Hf2ZnIn in P4/mmm by HISS -> unit cell volume 78.82 Å³, number of atoms in the cell 4, volume per atom 19.71 Å³
Co4HfZrSi4 in Cmmm by WC -> unit cell volume 263.6 Å³, number of formula units Z 2
PrAuSn in P6₃mc by PET-OMat-S (machine-learned potential) -> unit cell volume 154.6 Å³, number of formula units Z 2
Mg3ZnGa2P2N8 in P1 by r2SCAN meta-GGA -> unit cell volume 174.1 Å³, number of atoms in the cell 16
RuBi₂ in C2/m by vdW-DF3-opt1 -> unit cell volume (12 atoms) 299.1 Å³, volume per atom 24.93 Å³
BaMgPt₂Ga₂ in C2/m by MACE-MPA-0 (machine-learned potential) -> unit cell volume (12 atoms) 263.4 Å³
Sr2Ni3 in Cmce by DFT-LDA -> unit cell volume (Z = 4) 369.3 Å³, volume per atom 18.47 Å³
ZrTiF₄ in Pm by rVV10 -> unit cell volume 77.87 Å³, number of formula units Z 1
CdHgZn₂S₄ in P3m1 by DFT (PBE) -> unit cell volume 185.6 Å³, number of formula units Z 1
AgCoBr₃ in R3c by r²SCAN+U+rVV10 -> unit cell volume (hexagonal axes, 30 atoms) 718.8 Å³
HfWN2 in P-6m2 by r2SCAN meta-GGA -> unit cell volume (4 atoms) 43.81 Å³
TlCl in Pm-3m by r²SCAN+rVV10 -> unit cell volume (2 atoms) 54.60 Å³